First-principles data

Calculations on RbLuMo2O8 (rubidium lutetium molybdenum oxide) (space group No. 164) with DFT-r2SCAN yield a unit cell volume (Z = 1) of 232.6 Å³ and a volume per atom of 19.38 Å³.
Calculations on intermetallic Ba4MgSn (space group No. 123) with DFT-r2SCAN yield a unit cell volume of 294.9 Å³ and a number of formula units Z of 1.
Calculations on Ca3MoO6 (calcium molybdenum oxide) (space group No. 14) with DFT-r2SCAN yield a unit cell volume of 255.6 Å³ and a number of atoms in the cell of 20.
Calculations on SnO2 (space group Pnma) with SevenNet-l3i5 (machine-learned potential) yield a unit cell volume (Z = 4) of 147.0 Å³.
With PET-OMAD-S (machine-learned potential), we obtain for intermetallic NbVRu3Sn2 (space group No. 160) a unit cell volume (hexagonal axes) of 347.0 Å³, a number of atoms in the cell of 21 and a volume per atom of 16.52 Å³.
With r2SCAN+rVV10, we obtain for CsZrSCl7 (space group P1) a unit cell volume of 296.9 Å³, a number of formula units Z of 1 and a volume per atom of 29.69 Å³.
Calculations on HfVZn2 (space group Pmn21) with DFT-r2SCAN yield a unit cell volume (48 atoms) of 758.4 Å³.
With r2SCAN+rVV10, we obtain for Sc2TiSnO6 (scandium titanium tin oxide) (space group No. 2) a unit cell volume of 493.2 Å³ and a number of atoms in the cell of 40.